{"compound": "indium tin oxide In4SnO8", "space_group": "C2/m", "method": "PBEsol+D3", "remark": "doubtful: it relaxed to a cell whose proportions differ from the given one's by over 8%", "cell volume [Å³]": 355.6, "number of formula units Z": 2}
{"compound": "magnesium cadmium mercury sulfide MgCdHg2S4", "space_group": "I-42m", "method": "r²SCAN", "conventional cell volume (16 atoms) [Å³]": 399.4}
{"compound": "Ca-Zn compound CaZn", "space_group": "P4/mmm", "method": "r²SCAN", "unit cell volume (2 atoms) [Å³]": 48.86}
{"compound": "KCuCl2", "space_group": "P4/mmm", "method": "r²SCAN+D3(BJ)", "conventional cell volume (4 atoms) [Å³]": 91.67}
{"compound": "Mg-Rh-Ni-In compound MgRhNiIn", "space_group": "F-43m", "method": "GGA-PBEsol", "conventional cell volume (16 atoms) [Å³]": 237.9}
{"compound": "HfTe4Br6", "space_group": "P-1", "method": "r²SCAN+rVV10", "cell volume [Å³]": 387.3, "number of formula units Z": 1}
{"compound": "strontium tin telluride SrSn2Te3", "space_group": "P-3m1", "method": "rVV10+SOC", "cell volume V [Å³]": 212.8, "number of formula units Z": 1}
{"compound": "Ti-Cu-Au compound TiCu2Au3", "space_group": "P4/mmm", "method": "r²SCAN", "volume of the unit cell (Z = 1) [Å³]": 91.92, "volume per atom [Å³]": 15.32}
{"compound": "Mg16TiSn15As16P16", "space_group": "C2", "method": "HSEsol", "unit cell volume (Z = 2) [Å³]": 3270}
{"compound": "tungsten molybdenum nitride WMoN", "space_group": "I-4m2", "method": "SevenNet-l3i5 (machine-learned potential)", "unit cell volume (12 atoms) [Å³]": 146.4}
{"compound": "Ga6Se5S", "space_group": "Cm", "method": "LDA", "conventional cell volume [Å³]": 556.0, "number of atoms in the cell": 24}
{"compound": "RbLiO6", "space_group": "C2/m", "method": "r²SCAN", "conventional cell volume [Å³]": 222.4, "number of formula units Z": 2}